First-principles data

crystal	symmetry	system	theory	third-order anharmonic force in classically sampled thermal configurations as a percent of the harmonic force	Γ_4ph as a percentage of Γ_total for heat-carrying phonons	coherence contribution to lattice thermal conductivity in percent
HfIn2O5	Pnma, #62	300 K	r²SCAN	15	11	26